First-principles data

Formula	Space group	Case	Functional	Result
hcp Cd	-	at 1 GPa	PBE+D4	wavenumber of the lowest-lying optical phonon at the Brillouin zone centre (negative if imaginary) 44.25 cm⁻¹
Ni$_3$Pd	#225	at 4 GPa	DFT-PBE	mean density of states in a window of roughly ±0.2 eV centred on E$_F$ 1.516 states/eV per atom; electron spin polarization in an energy window around E$_F$ -64.06 %; largest local spin magnetic moment μ$_{spin}$ 0.651 Bohr magnetons
Sc$_3$Ga$_2$N$_5$	#139	(110)-oriented surface, 6.6 Å film	DFT-PBE	calculated smallest direct gap 0.835 eV
monoclinic LiYO2	P21/c	(010) surface, 9.1 Å film	DFT-PBE	E$_{vac}$ − E$_{CBM}$ 1.6 eV